{"formula": "Pu2Cl8F", "sg": "P-1, #2", "xc": "r2SCAN+rVV10", "computed VBM–CBM gap [eV]": 0.86}
{"formula": "KLaP2S6", "sg": "P21/c, #14", "xc": "HSE06", "computed VBM–CBM gap [eV]": 3.95}
{"formula": "C18H16ClNO", "sg": "P21, #4", "xc": "HSE06", "computed VBM–CBM gap [eV]": 4.17}
{"formula": "AlBN2", "sg": "Pmma, #51", "xc": "r²SCAN", "computed VBM–CBM gap [eV]": 2.79}
{"formula": "PbBi2O5", "sg": "Pnma, #62", "xc": "HSE06", "computed VBM–CBM gap [eV]": 1.97}
{"formula": "ordered Sn0.125Ge0.125Si0.75", "sg": "P2221, #17", "case": "2/2 superlattice", "xc": "revPBE0", "computed VBM–CBM gap [eV]": 1.63}
{"formula": "TiCu3", "sg": "Pmmn", "xc": "HSE06", "computed VBM–CBM gap [eV]": 0.00}
{"formula": "Y2Ni3MnGe4", "sg": "P-4m2, #115", "case": "under biaxial strain of -1.6% in the (001) plane", "xc": "PBEsol+DMFT", "computed VBM–CBM gap [eV]": 0.00}